Calculated properties

When Mg on Cu's site in příbramite (CuSbSe2) (Pnma) is calculated with r2SCAN+rVV10 with HSE06 band edges, the transition level above valence band (+1/0) is 1.20 eV and the transition level below conduction band (+1/0) is 0.01 eV. When Ga on Si's site next to Ge on Si's site in 4H-SiC (P63mc) is calculated with DFT-HSE06, the transition level above valence band (0/-1) is 0.23 eV and the transition level below conduction band (0/-1) is 2.91 eV. We ran DFT-HSE06 on the complex formed by Ti at the Hf position and the H interstitial (Ti_Hf–H_i) in zircon-type HfSiO4 and found that its transition level above valence band (+1/0) is 3.33 eV, its transition level below conduction band (+1/0) is 3.91 eV, its transition level above valence band (0/-2) is 5.24 eV, its transition level below conduction band (0/-2) is 2.00 eV, its transition level above valence band (-2/-3) is 6.54 eV and its transition level below conduction band (-2/-3) is 0.70 eV. When a S vacancy (VS) in Sc2S3 (C2/m) (site multiplicity 4, Wyckoff letter i, coordinates 0.26, 0, 0.76) is calculated with r2SCAN with HSE06 band edges (remark: further charges may be stable), the transition level above valence band (+2/+1) is 1.86 eV, the transition level below conduction band (+2/+1) is 0.06 eV, the transition level above valence band (+1/0) is 1.90 eV and the transition level below conduction band (+1/0) is 0.01 eV. We ran r2SCAN+rVV10 with HSE06 band edges on a Te vacancy (VTe) in defect chalcopyrite Ga2ZnTe4 and found that its transition level above valence band (+2/0) is 0.28 eV, its transition level below conduction band (+2/0) is 1.52 eV, its transition level above valence band (0/-1) is 1.28 eV, its transition level below conduction band (0/-1) is 0.52 eV, its transition level above valence band (-1/-2) is 1.44 eV and its transition level below conduction band (-1/-2) is 0.37 eV. We ran DFT-HSE06 on P at the Si position (PSi) in ZnCu2SiSe2S2 (C2) and found that its transition level above valence band (+1/0) is 1.35 eV, its transition level below conduction band (+1/0) is 0.71 eV, its transition level above valence band (0/-1) is 1.53 eV and its transition level below conduction band (0/-1) is 0.52 eV. We ran r2SCAN with HSE06 band edges on vanadium at the La position in LaHPo (P-6m2) and found that its transition level above valence band (+1/-1) is 1.47 eV and its transition level below conduction band (+1/-1) is 0.76 eV. When a Se self-interstitial (Se_i) in ordered Mg0.5Zn0.5Se (Cm) is calculated with DFT-HSE06 (remark: further charges may be stable), the transition level above valence band (+2/0) is 0.25 eV, the transition level below conduction band (+2/0) is 2.74 eV, the transition level above valence band (0/-2) is 2.87 eV and the transition level below conduction band (0/-2) is 0.12 eV.